Calculated properties

Cu2SO3 [No. 14], +0.8% equibiaxial strain in (010); DFT-r2SCAN; d_max from S to its first coordination shell 1.536 Å; strain perpendicular to the (010) plane -0.749 %
Zn2Mg2S3Te [No. 38], external pressure of 3 GPa; DFT-HSE06; d_max from S to its first coordination shell 2.475 Å; ΔV/V0 -4.657 %
W3TaS5Se3 [No. 8], -1% equibiaxial strain in (100); r²SCAN+D3(BJ); d_max from S to its first coordination shell 2.445 Å; strain perpendicular to the (100) plane 0.367 %